According to r²SCAN, Mo6 Ti1 (R-3m) has a ΔE_hull of 2 meV/atom, a cohesive energy per atom of 5.60 eV atom⁻¹, an electronic DOS g(EF) of 0.46 per eV per atom, an unenhanced Sommerfeld coefficient γ of 7.56 mJ/(mol K²) and a mass density of 9.48 g/cc.